Calculated properties

formula, theory, remark, out-of-plane static permittivity of the film's bulk crystal, bulk-crystal electronic permittivity of the film material in the film's out-of-plane direction
rhombohedral LaAlO3(01-12) on a cubic Ta(100) substrate, r2SCAN+rVV10, this method missed its lab check, 25.7, 4.44